According to r2SCAN, GeLi₂S₄Zn (Pc) has a conventional cell volume of 321.0 Å³ and a number of formula units Z of 2.
At the revPBE+D3(BJ) level, CuIO₄ (I4̄2m) shows a conventional cell volume (Z = 2) of 175.6 Å³.
At the r2SCAN+rVV10 level, Cu₃Sn intermetallic (P6₃/mmc) shows a conventional cell volume of 110.7 Å³ and a number of atoms in the cell of 8.
According to r2SCAN+rVV10, ordered Ga₀.₅Al₀.₅ (P3m1) has a conventional cell volume (4 atoms) of 66.36 Å³ and a volume per atom of 16.59 Å³.
At the PBEsol level, Br₂Cl₄Cs₂Ir (I4/mmm) shows a conventional cell volume of 542.0 Å³, a number of atoms in the cell of 18 and a volume per atom of 30.11 Å³.
At the r2SCAN+rVV10 level, MgSnI4 (P-31m) shows a conventional cell volume of 677.0 Å³ and a number of atoms in the cell of 18.
According to PET-OMat-S+D3(BJ) (machine-learned potential), Se₅TeW₃ (Cm) has a conventional cell volume of 376.6 Å³, a number of atoms in the cell of 18 and a volume per atom of 20.92 Å³.
According to TM, Ca₂NiO₆Sb (Fm3̄m) has a conventional cell volume of 460.7 Å³, a number of formula units Z of 4 and a volume per atom of 11.52 Å³.
At the r2SCAN level, CaLaAl₄ intermetallic (F4̄3m) shows a conventional cell volume (24 atoms) of 523.9 Å³.
At the PET-MAD-S 1.6 (machine-learned potential) level, omega-B₂W shows a conventional cell volume of 109.4 Å³ and a number of formula units Z of 4.
At the PBEsol level, AlAs₄B₄N (R3m) shows a conventional cell volume (hexagonal axes, Z = 3) of 394.8 Å³ and a volume per atom of 13.16 Å³.
At the PBEsol level, BaCaIP (R3m) shows a conventional cell volume (hexagonal axes, 12 atoms) of 400.9 Å³.
At the HSE12s+SOC level, ordered In₁.₅Al₀.₅Se₃ (R3) shows a conventional cell volume (hexagonal axes, 30 atoms) of 722.3 Å³ and a volume per atom of 24.08 Å³.
According to r2SCAN, AlBN₂ (P6̄m2) has a conventional cell volume (Z = 1) of 38.76 Å³.
According to PET-MAD-S 1.6 (machine-learned potential), indium gallium aluminum arsenide (In₂Ga₂AlAs₅) (R3m) has a conventional cell volume (hexagonal axes) of 751.9 Å³ and a number of formula units Z of 3.
According to HSE06, LuOH (R-3m) has a conventional cell volume (hexagonal axes, 18 atoms) of 212.6 Å³.